Calculated properties

DFT-r2SCAN predicts that TiPd6Sb (P4/mmm) has a mean interband ε2 from 800 to 2500 nm of 42.
DFT-r2SCAN gives rhombohedral Mo3N2 (R-3c, no. 167) a mean interband ε2 from 800 to 2500 nm of 52.
DFT-r2SCAN gives orthorhombic Ti2ZnB2 (Cmmm, no. 65) a mean interband ε2 from 800 to 2500 nm of 23.
DFT-r2SCAN gives SrCaPdSi3 (Fmmm) a mean interband ε2 from 800 to 2500 nm of 18.